Calculated properties

Q: What does r2SCAN+rVV10 with HSE06 band edges give for the point defect Nd$_{\mathrm{La}}$ in KLaTe$_2$ (R$\bar{3}$m, no. 166) (in the growth that favours it most)?
A: The energy of formation for net charge +2 with the electron chemical potential at the VBM is 0.71 eV and the energy of formation for net charge 0 with the electron chemical potential at the VBM is 0.04 eV.

Task: estimate the r2SCAN meta-GGA result for Mg12RhIn3 (P4/mmm).
Answer: closest Mg–Mg contact distance 2.87 Å, Mg–Rh nearest-neighbor distance 2.87 Å and Mg–In nearest-neighbor distance 3.11 Å

Q: What does r2SCAN+rVV10 give for Y3Bi2Te (Immm) (wavelength: 1310, thickness: 10)?
A: The a* (redness/greenness) is -1, the CIE b* is -2, the C* (CIE L*C*h) is 2, the solar absorptance of a flat surface is 62 %, the visible light transmittance of a film 10 nm thick is 39 % and the spectral width of the hyperbolic region is 0.00 eV.

Task: estimate the r2SCAN+rVV10 result for hexagonal Ge2Sb2Te5 (P-3m1).
Answer: ∂P$_a$/∂T at constant strain at 300 K 1.6 MPa/K, thermal pressure coefficient along the b axis at 300 K 1.6 MPa/K and ∂P$_c$/∂T at constant strain at 300 K 1.4 MPa/K

Task: estimate the r2SCAN meta-GGA result for Ag$_3$SnF$_8$ (C222, no. 21).
Answer: calculated E$_{gap}$ with SO coupling 0.00 eV

Q: What does r2SCAN meta-GGA give for chalcopyrite CuBSe$_2$ (I$\bar{4}$2d, no. 122)?
A: The hole Fröhlich polaron binding energy is 7 meV and the electron polaron binding energy (Fröhlich model) is 7 meV.

Task: estimate the r2SCAN meta-GGA result for ZrPd4Au3 (I4/mmm).
Answer: unscreened Drude plasma frequency ħω_p 3.48 eV, unscreened plasma energy (minimum over polarisation directions) 3.23 eV, total solar absorptance of an opaque surface 40 %, visible light transmittance of a 10 nm film 14 %, hyperbolic spectral bandwidth Δ(ħω) 0.00 eV and average interband contribution to Im(ε) in the 800–2500 nm range 37

Task: estimate the r2SCAN with HSE06 band edges result for the point defect Zr$_{\mathrm{Mg}}$ in ordered Mg$_{0.125}$Zn$_{0.875}$Se (F$\bar{4}$3m, no. 216) (remark: further charges may be stable).
Answer: PL FWHM (300 K, hole capture, initial charge +1) 0.29 eV

Q: What does r2SCAN meta-GGA give for the ilmenite-type MgGeO$_3$(10$\bar{1}$1) surface (R$\bar{3}$, no. 148) (top layer O, then Ge, from the bulk band edges)?
A: The surface ionisation energy is 8.8 eV.

Q: What does r2SCAN meta-GGA give for AlSiP (P3m1, no. 156) (no spin)?
A: The formation energy from the elements is -0.5 eV/atom.

Q: What does r2SCAN meta-GGA give for SrAl$_2$Si$_2$ (P$\bar{3}$m1, no. 164)?
A: The plasma energy ħω_p is 1.19 eV, the √⟨v_F²⟩ is 3.88 ×10⁵ m/s, the ρ$_{0λ}$ product is 143 ×10⁻¹⁶ Ω m², the minimum plasma frequency is 0.71 eV, the largest intraband plasma frequency is 1.37 eV and the ρλ along the most favorable axis is 113 ×10⁻¹⁶ Ω m².

Task: estimate the r2SCAN meta-GGA result for SrIn$_3$Ga (I4mm, no. 107).
Answer: magnitude of the Ga quadrupole coupling constant 8.42 MHz and highest zero-field quadrupole resonance frequency of the Ga nuclei 4.21 MHz

Task: estimate the HSE06 with spin–orbit coupling result for Zr$_2$TlC MAX phase.
Answer: Seebeck tensor component S$_{aa}$ at 300 K without doping 6 uV/K, Seebeck tensor component S$_{aa}$ at 600 K without doping 10 uV/K, Seebeck tensor component S$_{aa}$ at 900 K without doping 14 uV/K, intrinsic S$_{cc}$(300 K) 13 uV/K, intrinsic S$_{cc}$(600 K) 5 uV/K and intrinsic S$_{cc}$(900 K) -5 uV/K

Q: What does r2SCAN meta-GGA give for LaAgC (C2/m)?
A: The La 5d partial density of states at the Fermi level per eV per La atom is 0.68, the La 4f partial density of states at the Fermi level per eV per La atom is 0.10, the Ag 4d partial density of states at the Fermi level per eV per Ag atom is 0.027 and the C 2p partial density of states at the Fermi level per eV per C atom is 0.26.

Task: estimate the r2SCAN meta-GGA result for InAl$_2$As$_3$ (Imm2, no. 44).
Answer: lowest zone-center optical phonon frequency (negative if imaginary) 71.62 cm⁻¹, mean κ$_{lat}$ (T = 300 K) 26.03 W/m-K and mean phonon thermal conductivity κ$_{ph}$ at 300 K, excluding phonon-isotope scattering 26.09 W/m-K

Task: estimate the r2SCAN+rVV10 result for the ZrTe$_5$(010)/NiAl(110) interface.
Answer: work of separation W$_{sep}$ 0.81 J/m2, shortest interatomic distance across the interface 2.50 Å and ΔΦ (film relative to the substrate) -0.28 eV

Q: What does r2SCAN meta-GGA give for Zn$_2$GaPN$_4$ (I$\bar{4}$, no. 82) (remark: signs depend on the cell's orientation)?
A: The Pockels coefficient r$_{41}$ is -0.61 pm/V, the Pockels coefficient r$_{63}$ is -0.59 pm/V, the Pockels coefficient r$_{51}$ is 0.09 pm/V and the Pockels coefficient r$_{13}$ is 0.07 pm/V.

Q: What does HSE06 hybrid DFT give for CuGa$_3$As$_2$Se$_2$ (P$\bar{4}$m2, no. 115)?
A: The lowest zone-center optical phonon frequency (negative if imaginary) is 58.47 cm⁻¹.

Q: What does r2SCAN meta-GGA give for YAl$_7$N$_8$ (Cm, no. 8) (remark: signs depend on the cell's orientation)?
A: The d$_{32}$ (SHG) is 3.89 pm/V, the d$_{33}$ (SHG) is -2.89 pm/V, the d$_{13}$ (SHG) is -2.21 pm/V, the d$_{12}$ (SHG) is -2.12 pm/V, the d$_{31}$ (SHG) is -0.48 pm/V and the d$_{11}$ (SHG) is -0.19 pm/V.

Task: estimate the r2SCAN meta-GGA result for Fe$_3$B (Pnma, no. 62).
Answer: density of states within about 0.4 eV of the Fermi energy 0.551 states/eV per atom, spin polarization around the Fermi energy -45.47 % and largest atomic spin magnetic moment 2.572 μ_B

Q: What does HSE06 hybrid DFT give for Ba$_4$MnPu$_3$O$_{12}$ (Fmm2, no. 42)?
A: The calculated band gap is 2.5 eV.

Task: estimate the r2SCAN with spin–orbit coupling result for Au$_3$SbS$_3$ (R3c, no. 161).
Answer: a-axis electrical conductivity per relaxation time σ/τ of the undoped material at 900 K 0.0011 ×10¹⁸ per Ω m s and intrinsic c-axis conductivity per unit relaxation time (σ$_c$/τ) at T = 900 K 0.0013 ×10¹⁸ per Ω m s

Q: What does r2SCAN+rVV10 give for the LiC(101)/Cu$_2$GeS$_3$(010) interface, fit 2?
A: The work of separation W$_{sep}$ is 0.715 J/m2, the shortest interatomic distance across the interface is 1.97 Å and the interface dipole potential is -2.26 eV.

Task: estimate the r2SCAN shifted to the HSE06 gap result for Fr$_2$RbHg$_2$F$_7$ (I4/mmm, no. 139).
Answer: long-wavelength limit of the optical refractive index n$_∞$ 1.64, ε$_∞$ 2.68, RI at 589 nm 1.66, birefringence Δn at long wavelengths 0.004, birefringence Δn at 589 nm 0.003 and V$_d$ 38